Simulation summary

Task: estimate the r2SCAN meta-GGA result for BaLa2Sc2Si2S (P4/mmm).
Answer: unit cell volume (8 atoms) 222.6 Å³